At the PET-MAD-S 1.6+D3(BJ) (machine-learned potential) level, SrCdF4 (I4_1/a, No. 88) (remark: doubtful) shows a frequency of the lowest Γ-point optical mode (negative values denote imaginary frequencies) of 35.95 1/cm. At the r2SCAN level, MgNi3P2 (C2/m, No. 12) shows a crystallographic density D_x of 5.83 g/cm^3, an E_hull (compound itself excluded from the hull) of -1 meV atom⁻¹, an energy of cohesion of 4.35 eV per atom and a DOS at E_F of 0.43 per eV per atom. According to r2SCAN, La4YMg5 (P4/mmm, No. 123) has a V_zz at the Y nucleus of 2.08 ×10²¹ V/m² and an EFG asymmetry parameter η at the Y site of 0.00. At the r2SCAN level, Ag2CdSiTe2Se2 (C2, No. 5) (remark: signs depend on the cell's orientation) shows a second-harmonic generation coefficient d23 of -79.2 pm/V, a second-harmonic generation coefficient d22 of -52.8 pm/V, a second-harmonic generation coefficient d14 of -45.5 pm/V and a second-harmonic generation coefficient d16 of -6.27 pm/V. At the r2SCAN level, Sr3Zn2Al (Pnma, No. 62) shows a V_zz at the Al nucleus of -1.67 ×10²¹ V/m², an EFG asymmetry parameter η at the Al site of 0.48, an absolute value of eQV_zz/h at the aluminum nucleus of 5.91 MHz and a highest NQR transition frequency for Al of 1.70 MHz. At the r2SCAN level, T2-Ta5SiB2 (I4/mcm) shows a formation energy of -0.7 eV per atom. At the HSE06 with spin-orbit coupling level, Pb3BiAuSeS4 (Cm) shows a CB-edge spin splitting Δ_c from HSE06 of 207 meV, a HSE06 Rashba fraction of the CBM spin texture of 40 %, a HSE06 single-axis weight of the spin polarisation at the bottom of the conduction band of 98 %, a HSE06-calculated overall uniaxial share of spin polarisation at the conduction band edge of 77 % and a valence-band-edge valley splitting calculated with HSE06 of 0.000 meV. According to r2SCAN+rVV10, CsCrP2Se5S2 (C2) has an E_hull of 0.0 meV atom⁻¹, an energy of cohesion of 3.45 eV per atom and a crystallographic density D_x of 3.89 g/cm^3. At the r2SCAN level, Si 2p in Ni2SiO4 (Fd-3m, No. 227) (reference: silicon, in space group 227) shows a BE relative to the VBM of 100.61 eV, a core-level shift of 1.82 eV, an initial-state contribution to the core-level shift of 0.10 eV and a core-level shift due to final-state effects of 1.72 eV. According to r2SCAN, BaMg4Ga(101) (Pmma, No. 51) has a surface energy γ of 0.7 J/m^2. According to r2SCAN with spin–orbit coupling, InSbTe3 (R3m, No. 160) (remark: The undoped crystal's own electrons and holes change the coefficient by 10 μV/K or more up to 10¹⁹ per cm³ at 300 K, up to 10²⁰ at 600 K and up to 10²⁰ at 900 K, and the second set's often at heavier doping and lower temperature too. Those values, of which some even have their sign reversed, hang on the overlap, and on giving electrons and holes the same relaxation time. r2SCAN can close a real gap. HSE06 gives these bands a gap of 0.12 eV) has an undoped conductivity σ along lattice vector a divided by scattering time τ at 300 K of 2.7 ×10¹⁸ per Ω m s, an undoped conductivity σ along lattice vector a divided by scattering time τ at 600 K of 6.6 ×10¹⁸ per Ω m s, an undoped conductivity σ along lattice vector a divided by scattering time τ at 900 K of 13 ×10¹⁸ per Ω m s, an intrinsic c-axis conductivity per unit relaxation time (σ_c/τ) at T = 300 K of 2.7 ×10¹⁸ per Ω m s, an intrinsic c-axis conductivity per unit relaxation time (σ_c/τ) at T = 600 K of 6.2 ×10¹⁸ per Ω m s and an intrinsic c-axis conductivity per unit relaxation time (σ_c/τ) at T = 900 K of 11 ×10¹⁸ per Ω m s. At the PET-MAD-S 1.6 (machine-learned potential) level, neutral antisite hafnium on the niobium sublattice in Hf3TiNbN5 (R3m, No. 160) (40-atom cell, from the pure elements) shows a ΔE_f of -1.6 eV. According to r2SCAN, MgInSn3 (Ama2, No. 40) has a hyperbolic window width of 0.00 eV and an average interband ε₂ between 800 and 2500 nm of 42. At the r2SCAN+rVV10 level, Fr2CuAsI6 (Fm-3m, No. 225) shows a theoretical band gap including spin-orbit coupling of 0.00 eV. At the r2SCAN level, Ca2CdAsSb(100) (Cmc2_1, No. 36) (6.6 Å film) shows a surface EA of 3.6 eV. At the HSE06 level, KCe2Se4 (Imma, No. 74) shows a theoretical E_g (direct) of 1.70 eV.